First-principles data

| compound | symmetry | theory | cell volume per atom [A^3/atom] |
|---|---|---|---|
| Cs3Ge2Br7 | I4/mmm | r2SCAN+rVV10 | 36.0 |